hexagonal AuV4GeC2 (No. 187) / r2SCAN / E_hull 31 meV/atom / cohesive energy 5.63 eV atom⁻¹ / Fermi-level density of states 0.65 per eV per atom / unenhanced Sommerfeld coefficient γ 12.16 mJ/(mol K²) / density ρ 8.55 g/cc / E_form (SOC) -0.490 eV atom⁻¹
CaRh3Si2 (P6/mmm) / PBEsol+DMFT / coefficient of the T-linear term in the electronic heat capacity 5.526 mJ/(mol K²)
orthorhombic Ti2ZrTaN4 (No. 25) / PBEsol+DMFT / coefficient of the T-linear term in the electronic heat capacity 9.016 mJ/(mol K²)
Zr4AgSi4 (C2/m) / r2SCAN / E_hull 60 meV/atom / cohesive energy 5.73 eV atom⁻¹ / Fermi-level density of states 0.37 per eV per atom / unenhanced Sommerfeld coefficient γ 7.83 mJ/(mol K²) / density ρ 6.12 g/cc
tetragonal In5Sc4Y (No. 123) / r2SCAN / E_hull 15 meV/atom / cohesive energy 3.78 eV atom⁻¹ / Fermi-level density of states 0.57 per eV per atom / unenhanced Sommerfeld coefficient γ 13.4 mJ/(mol K²) / density ρ 6.07 g/cc
NaCl-type LiH / PBEsol (remark: doubtful) / directionally averaged linear coefficient of thermal expansion (CTE) at 300 K 27.80 10⁻⁶/K / heat-capacity-weighted average of the mode Grüneisen parameters at 300 K 1.090 / heat capacity C_p at 300 K 27.58 J/(mol K) / standard entropy at 298.15 K 18.198 J/(mol K) [measured: linear thermal expansion coefficient = 35.2 10⁻⁶/K (NaCl type, 293 K, true coefficient, dilatometry), heat capacity = 27.9 J/(mol K) (298.15 K), standard entropy = 20 J/(mol K) (cubic)]
tetragonal Hg2SiTe4 (No. 82) / r2SCAN+rVV10 / phonon entropy at 50 K 76.3 J/(mol K) / phonon entropy at 100 K 156.1 J/(mol K) / phonon entropy at 200 K 259.0 J/(mol K) / phonon entropy at 298 K 324.1 J/(mol K) / phonon entropy at 600 K 443.1 J/(mol K) / phonon entropy at 1000 K 532.0 J/(mol K)
orthorhombic In7Ag5Sr (No. 44) / r2SCAN / E_hull 10 meV/atom / cohesive energy 2.73 eV atom⁻¹ / Fermi-level density of states 0.29 per eV per atom / unenhanced Sommerfeld coefficient γ 9.1 mJ/(mol K²) / density ρ 8.22 g/cc
hexagonal In2Pd4YLa (No. 187) / r2SCAN / E_hull 3 meV/atom / cohesive energy 4.52 eV atom⁻¹ / Fermi-level density of states 0.52 per eV per atom / unenhanced Sommerfeld coefficient γ 9.76 mJ/(mol K²) / density ρ 8.68 g/cc
tetragonal SnAgK2Br6 (No. 87) / r2SCAN+rVV10 / E_hull 37 meV/atom / cohesive energy 2.93 eV atom⁻¹ / Fermi-level density of states 0.17 per eV per atom / unenhanced Sommerfeld coefficient γ 4.0 mJ/(mol K²) / density ρ 4.10 g/cc / E_form (SOC) -1.184 eV atom⁻¹
tetragonal Pd2La2O5 (No. 84) / r2SCAN / isochoric heat capacity C_V at T = 50 K 34.2 J/(mol K) / isochoric heat capacity C_V at T = 100 K 83.7 J/(mol K) / isochoric heat capacity C_V at T = 200 K 151.2 J/(mol K) / isochoric heat capacity C_V at T = 298 K 183.6 J/(mol K) / isochoric heat capacity C_V at T = 600 K 212.4 J/(mol K) / isochoric heat capacity C_V at T = 1000 K 219.6 J/(mol K)
tetragonal AgNi3Y2Si4 (No. 115) / r2SCAN / E_hull 59 meV/atom / cohesive energy 5.10 eV atom⁻¹ / Fermi-level density of states 0.37 per eV per atom / unenhanced Sommerfeld coefficient γ 8.8 mJ/(mol K²) / density ρ 6.15 g/cc
monoclinic PbN3Cl (No. 11) / r2SCAN / isochoric heat capacity C_V at T = 50 K 36.5 J/(mol K) / isochoric heat capacity C_V at T = 100 K 66.0 J/(mol K) / isochoric heat capacity C_V at T = 200 K 87.0 J/(mol K) / isochoric heat capacity C_V at T = 298 K 96.0 J/(mol K) / isochoric heat capacity C_V at T = 600 K 109.0 J/(mol K) / isochoric heat capacity C_V at T = 1000 K 116.5 J/(mol K)
tetragonal Sn2Ru2La (No. 139) / r2SCAN / E_hull 65 meV/atom / cohesive energy 5.02 eV atom⁻¹ / Fermi-level density of states 0.47 per eV per atom / unenhanced Sommerfeld coefficient γ 5.50 mJ/(mol K²) / density ρ 8.61 g/cc / E_form (SOC) -0.413 eV atom⁻¹
orthorhombic Zn2NF (No. 33) / r2SCAN / phonon entropy at 50 K 14.0 J/(mol K) / phonon entropy at 100 K 39.2 J/(mol K) / phonon entropy at 200 K 80.4 J/(mol K) / phonon entropy at 298 K 110.8 J/(mol K) / phonon entropy at 600 K 172.4 J/(mol K) / phonon entropy at 1000 K 221.6 J/(mol K)
orthorhombic In2VO8As (No. 38) / r2SCAN, harmonic, at constant volume / C_v (r2SCAN, harmonic, T = 298 K) 218 J/(mol K)
monoclinic RhFeO4 (No. 14) / r2SCAN+U / E_hull 80 meV/atom / Fermi-level density of states 0.28 per eV per atom / unenhanced Sommerfeld coefficient γ 4.02 mJ/(mol K²) / density ρ 6.00 g/cc
amorphous In53Al21Zn16Sn10 oxide / r2SCAN+rVV10 (remark: a learned potential made the glass) / phonon contribution to the entropy at 300 K 2.45 k_B per atom / zero point energy E_ZP 66.9 meV/atom
DyVB4 (Pbam) / r2SCAN / E_hull 0.0 meV/atom / Fermi-level density of states 0.17 per eV per atom / unenhanced Sommerfeld coefficient γ 2.46 mJ/(mol K²) / density ρ 7.13 g/cc
rhombohedral ordered ThSb0.8As0.2 (No. 166) / r2SCAN+rVV10 / E_hull 8 meV/atom / cohesive energy 5.78 eV atom⁻¹ / Fermi-level density of states 0.71 per eV per atom / unenhanced Sommerfeld coefficient γ 3.34 mJ/(mol K²) / density ρ 9.24 g/cc / E_form (SOC) -1.185 eV atom⁻¹
WC-type NbN, P = 7.5 GPa / r2SCAN / standard entropy at 298.15 K 27.06 J/(mol K) [measured: NbN (phase not stated) at ambient pressure: standard entropy = 8.25 cal/(mol K) (298 K)]
tetragonal IrFeHf2 (No. 123) / r2SCAN / E_hull 54 meV/atom / cohesive energy 6.74 eV atom⁻¹ / Fermi-level density of states 0.44 per eV per atom / unenhanced Sommerfeld coefficient γ 4.16 mJ/(mol K²) / density ρ 15.17 g/cc / E_form (SOC) -0.617 eV atom⁻¹
cubic CoFeTiSi (No. 216) / PBEsol+DMFT / coefficient of the T-linear term in the electronic heat capacity 22.044 mJ/(mol K²)
monoclinic GaMnCuSe3 (No. 8) / r2SCAN / phonon entropy at 50 K 32.4 J/(mol K) / phonon entropy at 100 K 85.2 J/(mol K) / phonon entropy at 200 K 167.4 J/(mol K) / phonon entropy at 298 K 222.6 J/(mol K) / phonon entropy at 600 K 324.0 J/(mol K) / phonon entropy at 1000 K 400.2 J/(mol K)